Computed values

hexagonal Ti2NbAlC2 in P6_3mc, No. 186; r2SCAN meta-GGA; unit-cell volume: 154.6 Å³; number of atoms in the cell: 12
tetragonal Cr4Al3 in I4/mmm, No. 139; r2SCAN meta-GGA (remark: doubtful); unit-cell volume (Z = 2): 187.8 Å³
tetragonal TiFe5Si2 in P4/mmm, No. 123; r2SCAN meta-GGA; unit-cell volume (Z = 1): 87.44 Å³
Ag2Sn3 in P-3m1; MACE-MPA-0 (machine-learned potential); unit-cell volume (Z = 1): 127.3 Å³; volume per atom: 25.45 Å³
TiMo3Ge8 in Pm; DFT (PBEsol); unit-cell volume: 188.1 Å³; number of atoms in the cell: 12; volume per atom: 15.68 Å³
monoclinic TlGa2AlP4 in Pm, No. 6; PET-OMat-S (machine-learned potential); unit-cell volume (Z = 1): 180.2 Å³
rhombohedral Gd3O4F in R-3m, No. 166; r2SCAN meta-GGA; unit-cell volume (hexagonal axes, 48 atoms): 673.0 Å³
rhombohedral InAl5N6 in R3, No. 146; DFT (PBEsol); unit-cell volume (hexagonal axes, Z = 3): 403.1 Å³